Calculated properties

MgRhH (space group I4/mmm) | r²SCAN+rVV10 | formation energy per atom -0.5 eV/atom
Pb2OClF (space group Cmme) | r²SCAN, averaged at 300 K | average hole effective mass 2.148 m_0
Ho3W2B10 (space group P6/mmm) | DFT (PBE) | crystallographic density D_x 10.40 g/cm³ | decomposition energy ΔE_d (compound minus competing phases) 89 meV atom⁻¹ | Fermi-level density of states 0.21 per eV per atom
CsMgAlSb2 (space group P3m1), non-spin-polarized | r²SCAN+rVV10 | formation energy per atom -0.5 eV/atom
SnGeSb4Te8 (space group Cm), sheet, 2 layers | PBE+D3(BJ) | energy of cleavage 0.5 J m⁻²
ThSiI (space group P-3m1) | r²SCAN+rVV10 | atomic volume 30 A^3/atom
Mg3AsN (space group Imma) | r2SCAN meta-GGA | crystallographic density D_x 3.61 g/cm³ | decomposition energy ΔE_d (compound minus competing phases) -35 meV atom⁻¹ | E_coh 3.45 eV/atom
Pd4SiP (space group P4/mmm) | DFT (PBEsol) | formation energy per atom -0.6 eV/atom